Simulation summary

compound	space group	lab value	method	result
CuMn2F9	P-3m1	-	hybrid DFT (HSE06)	size of the largest magnetic moment inside any manganese atomic sphere 3.03 μB; size of the largest magnetic moment inside any copper atomic sphere 0.92 μB
CsFe₂PdCl₈	C2/m	-	hybrid DFT (HSE06)	size of the largest magnetic moment inside any iron atomic sphere 3.89 μB; size of the largest magnetic moment inside any palladium atomic sphere 0.58 μB; size of the largest magnetic moment inside any chlorine atomic sphere 0.14 μB
Mn₆(PO₄)₄·H₂O	Cc	-	hybrid DFT (HSE06)	size of the largest magnetic moment inside any manganese atomic sphere 4.29 μB
Ag₂SbF₈	C2/m	-	hybrid DFT (HSE06)	size of the largest magnetic moment inside any silver atomic sphere 0.32 μB; size of the largest magnetic moment inside any fluorine atomic sphere 0.16 μB
Cs₂AgVCl₆	C2/m	-	hybrid DFT (HSE06)	size of the largest magnetic moment inside any vanadium atomic sphere 1.76 μB
TlHgV₂Br₈	P1	-	hybrid DFT (HSE06)	size of the largest magnetic moment inside any vanadium atomic sphere 1.73 μB; size of the largest magnetic moment inside any mercury atomic sphere 0.36 μB
AuF₃	R-3c	-	hybrid DFT (HSE06)	size of the largest magnetic moment inside any gold atomic sphere 0.85 μB
CuMgPdO₄	Imma	-	hybrid DFT (HSE06)	size of the largest magnetic moment inside any copper atomic sphere 0.75 μB; size of the largest magnetic moment inside any oxygen atomic sphere 0.13 μB
GdCrTeO₆	P-31c	-	hybrid DFT (HSE06)	size of the largest magnetic moment inside any gadolinium atomic sphere 6.89 μB; size of the largest magnetic moment inside any chromium atomic sphere 2.45 μB
Co2Fe3P6TeO24	P1	-	hybrid DFT (HSE06)	size of the largest magnetic moment inside any iron atomic sphere 4.06 μB; size of the largest magnetic moment inside any cobalt atomic sphere 2.69 μB; size of the largest magnetic moment inside any oxygen atomic sphere 0.14 μB; size of the largest magnetic moment inside any tellurium atomic sphere 0.13 μB
CaLaCrSnO₆	Pc	-	hybrid DFT (HSE06)	size of the largest magnetic moment inside any chromium atomic sphere 2.46 μB
Sr₃Co₂IrO₉	C2	-	hybrid DFT (HSE06)	size of the largest magnetic moment inside any cobalt atomic sphere 2.91 μB; size of the largest magnetic moment inside any iridium atomic sphere 1.25 μB; size of the largest magnetic moment inside any oxygen atomic sphere 0.23 μB
T-La₂CuO₄	I4/mmm	La2CuO4 (Cmce): ordered moment 0.5 μB (for Cu, approximate value)	hybrid DFT (HSE06)	size of the largest magnetic moment inside any copper atomic sphere 0.68 μB
NiSnO₃	R-3	-	hybrid DFT (HSE06)	size of the largest magnetic moment inside any nickel atomic sphere 1.73 μB
PbMn₂O₆	P-31m	-	hybrid DFT (HSE06)	size of the largest magnetic moment inside any manganese atomic sphere 2.57 μB
MnCmO₃	Pnma	-	hybrid DFT (HSE06)	magnitude of the largest Cm magnetic moment within an atomic sphere 6.42 μB; size of the largest magnetic moment inside any manganese atomic sphere 3.33 μB
K₂AgCoF₆	Immm	-	hybrid DFT (HSE06)	size of the largest magnetic moment inside any cobalt atomic sphere 3.18 μB
K₆MnF₈	Fm-3m	-	hybrid DFT (HSE06)	size of the largest magnetic moment inside any manganese atomic sphere 4.30 μB
C₁₄H₂₈CoN₂O₁₂	P-1	-	hybrid DFT (HSE06)	size of the largest magnetic moment inside any cobalt atomic sphere 2.66 μB
Ba6RhTe2I3	C2/m	-	hybrid DFT (HSE06)	size of the largest magnetic moment inside any rhodium atomic sphere 0.13 μB
K2AgF4	Cmce	-	hybrid DFT (HSE06)	size of the largest magnetic moment inside any silver atomic sphere 0.63 μB; size of the largest magnetic moment inside any fluorine atomic sphere 0.12 μB
MnAt₂O₆	P2₁	-	hybrid DFT (HSE06)	size of the largest magnetic moment inside any manganese atomic sphere 4.19 μB
Ba₄YMn₃O₁₂	R-3m	-	hybrid DFT (HSE06)	size of the largest magnetic moment inside any manganese atomic sphere 2.57 μB; size of the largest magnetic moment inside any oxygen atomic sphere 0.12 μB
Sr₂RhZrO₆	C2/m	-	hybrid DFT (HSE06)	size of the largest magnetic moment inside any rhodium atomic sphere 0.59 μB
NaCoAsO₄	R-3	-	hybrid DFT (HSE06)	size of the largest magnetic moment inside any cobalt atomic sphere 2.63 μB
SrNi₂(PO₄)₂	P-1	-	hybrid DFT (HSE06)	size of the largest magnetic moment inside any nickel atomic sphere 1.72 μB
Ba₂YUO₆	I4/m	-	hybrid DFT (HSE06)	size of the largest magnetic moment inside any uranium atomic sphere 0.88 μB
BaSrCoF₆	P-31c	-	hybrid DFT (HSE06)	size of the largest magnetic moment inside any cobalt atomic sphere 2.67 μB
CsBiCuBr₆	P1	-	hybrid DFT (HSE06)	size of the largest magnetic moment inside any copper atomic sphere 0.56 μB
Ce₃ZrO₇	Cmcm	-	hybrid DFT (HSE06)	size of the largest magnetic moment inside any cerium atomic sphere 0.94 μB
Li₂CuPdCl₆	P1	-	hybrid DFT (HSE06)	size of the largest magnetic moment inside any copper atomic sphere 0.65 μB
K₂Na₄Co₂O₅	P4₂/mnm	-	hybrid DFT (HSE06)	size of the largest magnetic moment inside any cobalt atomic sphere 2.37 μB; size of the largest magnetic moment inside any oxygen atomic sphere 0.16 μB